DFT results

Sc2CoAl8 in No. 123, (113) face, non-spin-polarized | DFT (r2SCAN) | work function Φ: 4.43 eV
Ba2SrSnO in Imma, (101) surface, ending in Sr over Ba2O2 | r2SCAN+rVV10 | work function Φ: 2.75 eV
Fe3Co in No. 123, (103) face | DFT (r2SCAN) | work function Φ: 4.50 eV
Ca2RhCuIn in No. 44, (010) face, Ca termination above RhCuIn | DFT (r2SCAN) | work function Φ: 2.23 eV
Pb5Te4I in No. 87, (001) face | DFT (r2SCAN) | work function Φ: 3.36 eV
Zr3Ru in No. 121, (100) face | DFT (r2SCAN) | work function Φ: 3.50 eV
PdAg2 in No. 62, (001) face, thickness t = 18.1 Å | hybrid DFT (HSE06) (remark: doubtful) | work function Φ: 4.45 eV
CaPtP in P213, (001) surface, 9.3 Å film | hybrid DFT (HSE06) | work function Φ: 3.95 eV